DFT results

Within r2SCAN+D3(BJ), GaAl3B2As6 (space group P3m1) is found to have an electron effective mass m* of 0.24 m_0. Zn2TeSe (space group R3m) was studied in a fit to the RPA's screening (on r2SCAN's bands), where its range-separation parameter μ equals 1.20 Å⁻¹. tetragonal B2BeIr5Mg2 (space group P4/mbm, tetragonal) was studied in DFT (r2SCAN), where its optical dielectric constant (real part, 633 nm) equals -1.3 and its Im(ε) at 633 nm equals 12. Ag vacancy in AgZn3GaS5 (space group P1) (site 1a at 0.5 0.13 0.4) was studied in r2SCAN with HSE06 band edges (remark: further charges may be stable), where its no. of unpaired electrons for defect charge 0 equals 1 and its no. of unpaired electrons for defect charge -1 equals 0.00. Within hybrid DFT (HSE06), monoclinic F5InZr (space group C2/c, monoclinic) is found to have a computed energy gap of 4.31 eV. tetragonal CuMg2Pt9 (space group P4/mmm, tetragonal) was studied in DFT (r2SCAN), where its optical reflectivity R at 450 nm equals 63 %, its optical reflectivity R at 550 nm equals 67 %, its optical reflectivity R at 633 nm equals 71 % and its optical reflectivity R at 650 nm equals 72 %. CrB-type NiB(010)/tetragonal AlGaAs2(100) [zincblende (110)] was studied in r2SCAN+rVV10, where its smallest cross-interface atomic separation equals 2.35 Å and its interfacial dipole energy equals 0.21 eV. The V_{Si}-Ti_{Si} complex in 4H-CSi (space group P63mc, hexagonal) was studied in hybrid DFT (HSE06) (remark: Ti_Si–v_Si(+1) can rearrange into a lower defect; Ti_Si–v_Si can rearrange into a lower defect; shallow levels aren't counted), where its q_max (most positive stable charge) equals 1 e. Within DFT (r2SCAN), tetragonal AlAuNi2 (space group P4/mmm, tetragonal) is found to have a cell volume per atom of 12.7 Å³ per atom. tetragonal Al5Ba2Ga3 (space group P-4m2, tetragonal) was studied in DFT (r2SCAN), where its average Bader volume of Ba equals 26.3 Å³, its average Bader volume of Ga equals 24.9 Å³ and its average Bader volume of Al equals 20.5 Å³. C18H18Br2O10 (space group P-1) was studied in r2SCAN+rVV10 shifted to the HSE06 gap, where its long-wavelength index of refraction equals 1.77, its optical dielectric constant equals 3.15, its RI at 589 nm equals 1.83, its long-wavelength birefringence equals 0.478, its Δn(589 nm) equals 0.561 and its reciprocal dispersive power equals 17. trigonal MoS4Se2Sn2 (space group P-3m1, trigonal) was studied in r2SCAN+rVV10, where its formation energy from the elements equals -0.48 eV/atom.